Calculated properties

We ran rVV10 on BiInSb2Te6 (Cm) and found that its lowest zone-centre optic mode frequency (negative when imaginary) is 32.28 cm^-1.
We ran BEEF-vdW on InGa5Bi6 (P3m1) ((0001)-plane biaxial strain: -3%) and found that its lowest zone-centre optic mode frequency (negative when imaginary) is 25.10 cm^-1.
We ran DFT (PBEsol) on GeSi5 (I-4m2) (at a pressure of 3 GPa) and found that its lowest zone-centre optic mode frequency (negative when imaginary) is 101.1 cm^-1, its Tr(κ_L)/3 at room temperature is 53.89 W m⁻¹ K⁻¹, its phonon thermal conductivity perpendicular to the c-axis at room temperature is 58.04 W m⁻¹ K⁻¹ and its average lattice thermal conductivity of the isotopically pure crystal at room temperature is 58.78 W m⁻¹ K⁻¹.
We ran rev-vdW-DF2 on Ca2SCl2 (P-3m1) and found that its lowest zone-centre optic mode frequency (negative when imaginary) is 93.18 cm^-1 and its phonon thermal conductivity perpendicular to the c-axis at room temperature is 7.226 W m⁻¹ K⁻¹.
We ran r²SCAN+D3(BJ) on In4S3SeTe2 (R3m) (same cell size and shape as Sb4S3SeTe2) and found that its lowest zone-centre optic mode frequency (negative when imaginary) is -125.4 cm^-1.
When Pt7Ni2 (P-31m) is calculated with SevenNet-0 (machine-learned potential), the lowest zone-centre optic mode frequency (negative when imaginary) is 45.07 cm^-1.
When Gd2Si2O7 (C2/m) (at a pressure of 5 GPa) is calculated with DFT (PBEsol), the lowest zone-centre optic mode frequency (negative when imaginary) is 71.11 cm^-1.
We ran r2SCAN meta-GGA on Cu2HgGeSTe2Se (Cm) (on the lattice of Cu2HgSiSTe2Se) and found that its lowest zone-centre optic mode frequency (negative when imaginary) is 22.98 cm^-1.
When Sr2Li2HfSe5 (C2/m) is calculated with r2SCAN meta-GGA, the lowest zone-centre optic mode frequency (negative when imaginary) is 36.71 cm^-1.
When Ca2MoO5 (C2) (at a pressure of 6 GPa) is calculated with DFT (PBEsol), the lowest zone-centre optic mode frequency (negative when imaginary) is 155.1 cm^-1.
When C5H4N2O2 (P21/m) is calculated with HSE06+D3(BJ), the lowest zone-centre optic mode frequency (negative when imaginary) is 35.09 cm^-1.
When Ti4RhIn (P4/mmm) is calculated with MACE-MPA-0 (machine-learned potential), the lowest zone-centre optic mode frequency (negative when imaginary) is 87.34 cm^-1.
We ran DFT (PBEsol) on K2PdF6 (P-3m1) and found that its lowest zone-centre optic mode frequency (negative when imaginary) is 52.44 cm^-1, its one-third of the trace of the high-frequency dielectric tensor is 2.516, its zero-frequency electronic refractive index (directional average) is 1.586 and its linear birefringence (e-ray index minus o-ray index) is -0.055.
When Al3PSb2 (P3m1) is calculated with r2SCAN meta-GGA, the lowest zone-centre optic mode frequency (negative when imaginary) is 50.88 cm^-1.
We ran PET-MAD-S 1.6 (machine-learned potential) on SrZn2F6 (P-31m) and found that its lowest zone-centre optic mode frequency (negative when imaginary) is 99.40 cm^-1.
When CaInVF6 (P312) (-1.5% uniaxial strain parallel to [0001]) is calculated with r2SCAN meta-GGA, the lowest zone-centre optic mode frequency (negative when imaginary) is 48.43 cm^-1.
When MnBi2 (Pnnm) is calculated with DFT (PBEsol) (remark: not the ground state), the lowest zone-centre optic mode frequency (negative when imaginary) is 46.50 cm^-1.
When Ir2AuZn3 (P4/mmm) is calculated with DFT (PBEsol), the lowest zone-centre optic mode frequency (negative when imaginary) is 77.82 cm^-1, the ab-plane electron-phonon resistivity at room temperature is 6.697 μΩ-cm, the phonon-induced electrical resistivity in the c direction at room temperature is 9.650 μΩ-cm, the electron-phonon coupling constant λ is 0.184 and the electron mean free path at room temperature is 19.01 nm.
We ran DFT (PBEsol) on Ag2HfSe3 (Imm2) and found that its lowest zone-centre optic mode frequency (negative when imaginary) is 27.45 cm^-1.
We ran rVV10 on Sb3GaSe2S2Te2 (Cm) and found that its lowest zone-centre optic mode frequency (negative when imaginary) is 35.47 cm^-1.
When hexagonal close-packed Al (under uniaxial strain of +1.6% in the [0001] direction, other dimensions fixed) is calculated with DFT-LDA, the lowest zone-centre optic mode frequency (negative when imaginary) is 135.6 cm^-1.
When AgHg2TlTe4 (I-42m) is calculated with PET-OMat-S+D3(BJ) (machine-learned potential), the lowest zone-centre optic mode frequency (negative when imaginary) is 19.74 cm^-1, the Tr(κ_L)/3 at room temperature is 0.809 W m⁻¹ K⁻¹, the phonon thermal conductivity perpendicular to the c-axis at room temperature is 0.831 W m⁻¹ K⁻¹, the lattice contribution to the c-axis thermal conductivity at room temperature is 0.764 W m⁻¹ K⁻¹ and the average lattice thermal conductivity of the isotopically pure crystal at room temperature is 0.810 W m⁻¹ K⁻¹.
We ran PET-OMat-S (machine-learned potential) on Ba2Au (P-3m1) (+1.5% shear strain between [11-20] and [0001]) and found that its lowest zone-centre optic mode frequency (negative when imaginary) is 57.62 cm^-1.
We ran HSE06 hybrid DFT on Ba5Bi2OSe (P4/mmm) (same cell size and shape as Ba5Bi2OTe) and found that its lowest zone-centre optic mode frequency (negative when imaginary) is -66.07 cm^-1.
When Ag2B (Pnnm) is calculated with PET-OMat-S (machine-learned potential), the lowest zone-centre optic mode frequency (negative when imaginary) is 38.07 cm^-1.
When Sn5Ge2Si3 (Imm2) ((100)-plane biaxial strain: -1.6%) is calculated with MACE-MPA-0 (machine-learned potential), the lowest zone-centre optic mode frequency (negative when imaginary) is 26.23 cm^-1.
When MgCd2WO6 (R3) is calculated with PET-OMat-S (machine-learned potential), the lowest zone-centre optic mode frequency (negative when imaginary) is 19.71 cm^-1.
When Zr2TiAg (P4/mmm) is calculated with HSE06 hybrid DFT, the lowest zone-centre optic mode frequency (negative when imaginary) is 102.0 cm^-1.
When WOCl4 (P-1) is calculated with rVV10, the lowest zone-centre optic mode frequency (negative when imaginary) is 41.11 cm^-1.
When Cd2Hg2SeTe3 (P3m1) is calculated with DFT (PBEsol), the lowest zone-centre optic mode frequency (negative when imaginary) is 19.92 cm^-1.
When Au2HgGeTe4 (I-42m) is calculated with PET-MAD-S 1.6 (machine-learned potential), the lowest zone-centre optic mode frequency (negative when imaginary) is 10.46 cm^-1.
We ran r2SCAN meta-GGA on Au2CuSn (Fm-3m) and found that its lowest zone-centre optic mode frequency (negative when imaginary) is 72.06 cm^-1.